First-principles data

With DFT (r2SCAN), we obtain for CoSiTi (Pnma, #62) a conventional cell volume of 154.4 Å³ and a number of atoms in the cell of 12.
Calculations on AlAs5Ga4 (Cm, #8) with DFT-PBE yield a volume of the unit cell of 473.4 Å³, a number of formula units Z of 2 and a volume per atom of 23.67 Å³.